Simulation summary

We ran DFT-PBEsol on rutile hafnium dioxide and found that its volume of the unit cell (6 atoms) is 74.22 Å³.
When CdIn4As4Te [I-4] is calculated with r2SCAN+rVV10, the cell volume is 588.6 Å³ and the number of atoms in the cell is 20.
When Zn$_{2}$Sc$_{3}$GaO$_{8}$ [No. 166] is calculated with MACE-MPA-0+D3(BJ) (machine-learned potential), the unit cell volume (hexagonal axes) is 491.3 Å³, the number of atoms in the cell is 42 and the volume per atom is 11.70 Å³.
We ran revPBE0 on CaB6 [Pm-3m] and found that its unit cell volume (7 atoms) is 71.69 Å³.
We ran r2SCAN+rVV10 on lead nickelate [No. 161] and found that its unit cell volume (hexagonal axes, Z = 6) is 346.2 Å³.
We ran RPBE on Cs2CdHgCl6 [Fm-3m] and found that its volume of the conventional unit cell is 1266 Å³, its number of formula units Z is 4 and its volume per atom is 31.65 Å³.
When RbKSb2S4 [C2] is calculated with r2SCAN+D3(BJ), the unit cell volume is 483.7 Å³, the number of atoms in the cell is 16 and the volume per atom is 30.23 Å³.
When BaMgSiS$_{4}$ [No. 11] is calculated with DFT (r2SCAN), the unit cell volume is 333.6 Å³ and the number of formula units Z is 2.
We ran SCAN on zinc-blende SiGe [No. 216] and found that its unit cell volume is 170.7 Å³ and its number of atoms in the cell is 8.
We ran DFT (r2SCAN) on TiTa$_{3}$C$_{4}$ [No. 221] and found that its conventional cell volume is 87.12 Å³ and its number of formula units Z is 1.
When TiAlTa$_{2}$O$_{8}$ [No. 3] is calculated with DFT-PBEsol, the unit cell volume (Z = 1) is 125.9 Å³.
We ran DFT (r2SCAN) on tin monotelluride [No. 160] and found that its unit cell volume (hexagonal axes, 6 atoms) is 195.6 Å³.
When Cs$_{5}$Li$_{3}$Al$_{6}$TiF$_{30}$ [No. 8] is calculated with DFT (r2SCAN), the unit-cell volume (Z = 2) is 1389 Å³.
When LaCuGa$_{3}$ [No. 107] is calculated with MACE-MPA-0 (machine-learned potential), the volume of the conventional unit cell (Z = 2) is 195.9 Å³ and the volume per atom is 19.59 Å³.
When Zn$_{2}$GeSiN$_{4}$ [No. 4] is calculated with DFT (r2SCAN), the cell volume is 173.1 Å³ and the number of atoms in the cell is 16.
When CsIBr2 [P63/mmc] is calculated with SCAN, the unit cell volume (8 atoms) is 487.5 Å³.